Rb2GeBr3Cl2I (Cm), Cm site ordering, fraction of unlike pairs = 50% / PET-MAD-S 1.6 (machine-learned potential) / energy relative to the Cm order with 60% unlike pairs: -1.473 meV/atom